Al4O3(AsO4)2 in P-1 by r²SCAN+D4 -> net magnetization 0.00 μB/atom
Rb2SrThSe4 in P2/m by r²SCAN+rVV10 -> average Bader charge of Rb 0.79 e, average Bader charge of Sr 1.50 e, average Bader charge of Th 2.26 e, average Bader charge of Se -1.34 e